Simulation summary

[r2SCAN] Zr3BSe2 (#70): energy of formation = -1.30 eV per atom
[r2SCAN] Li2RhH4 (#139): states at the Fermi level = 0.057 per eV per atom